We ran rev-vdW-DF2 on InGeTe3 (P-31m) and found that its total magnetic moment is 0.00 μB/formula unit.
We ran r2SCAN+U+rVV10 on monoclinic nickel fluoride NiF4 (C2/m) (remark: the magnetic order is undecided) and found that its total magnetic moment is 1.0 μB/formula unit.
When rhombohedral cadmium telluride CdTe (R3m) is calculated with HSE06 hybrid DFT, the total magnetic moment is 0.00 μB/formula unit.
When trigonal CrNaO6Se2 (P3) is calculated with r2SCAN+U, the total magnetic moment is 0.00 μB/formula unit.
We ran DFT (PBE) on hexagonal neodymium iron copper silicide NdFeCuSi3 (P-6m2) (remark: another spin order may be lower) and found that its total magnetic moment is 3.13 μB/formula unit.
We ran DFT-LDA on cubic intermetallic Co4Ti3Fe (Im-3m) (remark: another spin order may be lower) and found that its total magnetic moment is 3.58 μB/formula unit.
We ran r2SCAN+U on MgNiF4 (Cmmm) and found that its total magnetic moment is 2.00 μB/formula unit.
We ran DFT-LDA on orthorhombic chromium telluride CrTe2 (Cmcm) and found that its total magnetic moment is 0.00 μB/formula unit.
We ran r2SCAN+U on monoclinic Cu6In2Lu3O12Sc (C2/m) and found that its total magnetic moment is 0.00 μB/formula unit.
We ran r2SCAN+U+rVV10 on orthorhombic Cu(HCO3)(NO3) (Pmn21) and found that its total magnetic moment is 0.00 μB/formula unit.
We ran LAK on rutile F2Ni (remark: in its own antiferromagnetic order) and found that its total magnetic moment is 0.00 μB/formula unit.
When tetragonal magnesium cadmium antimonide Mg4CdSb10 (I41) is calculated with r2SCAN+rVV10, the total magnetic moment is 0.00 μB/formula unit.
We ran r2SCAN meta-GGA on tetragonal intermetallic La12Lu3Ni2 (I4/mmm) and found that its total magnetic moment is 0.00 μB/formula unit.
When monoclinic copper niobium oxide CuNb2O6 (C2/m) is calculated with LDA+U (remark: not the ground state), the total magnetic moment is 1.00 μB/formula unit.
When Mn2Co4GeSi (Amm2) is calculated with r2SCAN meta-GGA, the total magnetic moment is 10.03 μB/formula unit.
When Y5Ge2Sb2 (Cmce) is calculated with r2SCAN+rVV10, the total magnetic moment is 0.00 μB/formula unit.